Computed values

crystal	space group	theory	result
Cr4MnAl	P4/mmm	r²SCAN	spectral position of the reflectivity minimum 570 nm; dip reflectance 47 %
FrBi<sub>4</sub>F<sub>13</sub>	I-4	HSE06	calculated E<sub>g</sub> 6.41 eV
ordered Sr<sub>0.25</sub>Ca<sub>0.75</sub>Se	P4/mmm	r²SCAN+rVV10	electron mass m* in the basal (ab) plane 0.39 m_0; m<sub>e</sub>* along c 0.41 m_0
LiScNiGe	F-43m	HSE06	calculated E<sub>g</sub> 0.86 eV